{"compound": "ZrOsSi", "space_group": "P-62m", "method": "DFT (r2SCAN)", "total spin moment [μB/formula unit]": 0.00}
{"compound": "MoTe3O12", "space_group": "P-1", "method": "r²SCAN+rVV10", "total spin moment [μB/formula unit]": 0.00}
{"compound": "cubic CsSnBr3", "space_group": "Pm-3m", "method": "r²SCAN+rVV10", "total spin moment [μB/formula unit]": 0.00}
{"compound": "BiPd4Te7", "space_group": "P3m1", "method": "optB86b-vdW", "total spin moment [μB/formula unit]": 0.00}
{"compound": "FeScO3", "space_group": "P63cm", "method": "r²SCAN+U", "total spin moment [μB/formula unit]": 0.00}
{"compound": "Cu3NiO4", "space_group": "Fmmm", "method": "r²SCAN-L", "remark": "another spin order may be lower", "total spin moment [μB/formula unit]": 2.21}
{"compound": "Nowotny–Juza LiCdP", "method": "r²SCAN+rVV10", "total spin moment [μB/formula unit]": 0.00}
{"compound": "TeO2", "space_group": "Pbcn", "method": "DFT (r2SCAN)", "total spin moment [μB/formula unit]": 0.00}